Calculated properties

r²SCAN+U run on Ag2CuMnF8 (I-4m2, no. 119) (remark: has imaginary modes; may be too low, without LO-TO splitting) finished: highest phonon frequency = 635 cm-1
r2SCAN run on Mg2TiSnO6 (R3, no. 146) finished: highest phonon frequency = 772 cm-1, highest longitudinal phonon frequency at gamma = 772 cm-1, mean phonon frequency = 390 cm-1, Debye temperature of the mean phonon frequency = 749 K, widest phonon gap = 80 cm-1, zero point energy = 72.6 meV/atom
r²SCAN+rVV10 run on Sr5As4 (Cmce) finished: highest phonon frequency = 221 cm-1, mean phonon frequency = 118 cm-1, Debye temperature of the mean phonon frequency = 226 K, widest phonon gap = 25 cm-1, zero point energy = 21.9 meV/atom, isochoric specific heat at 298 K = 0.295 J/(g K)
r2SCAN run on Ir2S3 (Pbcn) finished: highest phonon frequency = 471 cm-1, mean phonon frequency = 279 cm-1, Debye temperature of the mean phonon frequency = 535 K, widest phonon gap = 113 cm-1, zero point energy = 51.8 meV/atom, isochoric specific heat at 298 K = 0.219 J/(g K)